DFT results

1. La2PtO5 (space group P21/c): r²SCAN+rVV10 net magnetic moment 0.00 μB per formula unit
2. CaFeGe (space group P4/nmm, tetragonal): DFT-r2SCAN net magnetic moment 0.00 μB per formula unit
3. BiO3Ru (space group R-3, rhombohedral): PBE+D3(BJ) (remark: another spin order may be lower) net magnetic moment 1.0 μB per formula unit
4. Co2Cr2K3O8 (space group Pmmn, orthorhombic): PBE+U net magnetic moment 0.00 μB per formula unit